compound, symmetry, functional, result
Ag2CdSnSTe3, Cc, N12, cell volume V (Z = 4) 985.5 Å³; volume per atom 30.80 Å³
V3Re5, P4/mmm, r²SCAN+rVV10+SOC, unit cell volume (8 atoms) 111.6 Å³
TiBeGe, P63/mmc, r²SCAN, unit cell volume (6 atoms) 79.68 Å³
Ag3Zn3Ga2, Amm2, GGA-PBEsol, unit cell volume 248.5 Å³; number of formula units Z 2; volume per atom 15.53 Å³
L12 TiZn3, -, PET-OMat-S (machine-learned potential), volume of the unit cell (Z = 1) 60.21 Å³; volume per atom 15.05 Å³
In4AsP3, I-42m, HSE06+D3, unit cell volume 405.8 Å³; number of formula units Z 2; volume per atom 25.36 Å³
Co2AgAl2, Cm, PET-OMat-S (machine-learned potential), unit-cell volume (Z = 2) 136.4 Å³
In5Ga3Te8, C2, r²SCAN, cell volume V 1024 Å³; number of formula units Z 2
Ti6Mo3WRh2, I4mm, r²SCAN, conventional cell volume 370.0 Å³; number of formula units Z 2
Rh3Al, P63/mmc, r²SCAN+SOC, unit cell volume (8 atoms) 109.4 Å³
Li2CaAg2As2, R-3m, GGA-PBEsol, "cell volume V (hexagonal axes, 21 atoms) 380.5 Å³"
LiMnAlAs2, P-4m2, r²SCAN, cell volume V (Z = 1) 101.2 Å³
Ti8Mo2NiPt, I4/mmm, r²SCAN, volume of the unit cell (24 atoms) 376.3 Å³; volume per atom 15.68 Å³
Mn3Fe2SiC, Cmcm, r²SCAN, cell volume V 622.7 Å³; number of atoms in the cell 56
PbSrSb4O12, P-31m, SevenNet-l3i5 (machine-learned potential), volume of the unit cell (18 atoms) 273.0 Å³
Na2LaLuS4, C2/m, GGA-PBE, unit cell volume (Z = 2) 383.6 Å³
Zn3Y2O6, R3m, MACE-MPA-0 (machine-learned potential), cell volume (hexagonal axes) 469.5 Å³; number of atoms in the cell 33
Hf2Se4IBr3, P1, HSE06+D3(BJ), cell volume 269.6 Å³; number of atoms in the cell 10
GaAl4N2Sb3, R3m, GGA-PBEsol, "conventional cell volume (hexagonal axes, Z = 3) 629.0 Å³"
TiMn2Ga5, I4/mmm, r²SCAN, unit-cell volume 232.2 Å³; number of formula units Z 2
Ca8BiAsTe4Br2, C222, PET-OMat-S (machine-learned potential), volume of the conventional unit cell 1010 Å³; number of formula units Z 2; volume per atom 31.57 Å³
YSc2N3, Cmcm, r²SCAN, volume of the unit cell (24 atoms) 351.3 Å³; volume per atom 14.64 Å³
NdRh6Sb4, P-6m2, r²SCAN+rVV10, unit cell volume (11 atoms) 198.9 Å³
Zr3Au2N2, R-3m, r²SCAN, "cell volume (hexagonal axes, 21 atoms) 327.8 Å³"
In2GeSiO7, Cm, GGA-PBEsol, cell volume V (Z = 2) 272.6 Å³
Zn2SiO4, Cmmm, MACE-MPA-0 (machine-learned potential), unit cell volume (14 atoms) 140.8 Å³
Pt, -, GFN1-xTB (tight binding), conventional cell volume (4 atoms) 69.30 Å³; volume per atom 17.33 Å³
SrNS4, P-1, GGA-PBEsol, unit cell volume (12 atoms) 243.2 Å³; volume per atom 20.27 Å³
Ta3VCo2, Fmm2, HSE, unit cell volume (Z = 4) 349.1 Å³
zinc-blende GaSb, F-43m, GGA-PBE, unit cell volume (Z = 4) 240.0 Å³
YRh5SnP2, P4/mmm, r²SCAN, unit cell volume (Z = 1) 138.6 Å³; volume per atom 15.40 Å³
epsilon1-Cu3Ge, Pmmn, r²SCAN, unit cell volume 98.96 Å³; number of atoms in the cell 8